First-principles data

As measured, Ba2MnSe3 (Pnma) has a Curie-Weiss temperature of -150 K (from data above 300 K, magnetic susceptibility).
Task: estimate the DFT (r2SCAN) result for Ba$_2$MnSe$_3$ (space group #63).
Answer: mean-field transition temperature T$_{MF}$ 139 K, Weiss temperature θ$_W$ -167 K, magnon bandwidth W 16 meV, spin-wave velocity v$_{sw}$ (maximum) 10 km/s and magnon velocity (minimum) 0.83 km/s

Q: What does r²SCAN+U give for Mn2HfF8 (space group C2/m)?
A: The mean-field transition temperature T$_{MF}$ is 22 K, the Weiss temperature θ$_W$ is -9.3 K, the magnon bandwidth W is 2.8 meV and the spin-wave velocity v$_{sw}$ (maximum) is 0.92 km/s.

Q: What does DFT (r2SCAN) give for Ti$_3$ZnAl$_2$ (space group #65)?
A: The mean-field transition temperature T$_{MF}$ is 372 K.